First-principles data

Task: estimate the MACE-MPA-0 (machine-learned potential) result for O8V3Zr (space group Cm).
Answer: unit cell volume (24 atoms) 311.0 Å³ and volume per atom 12.96 Å³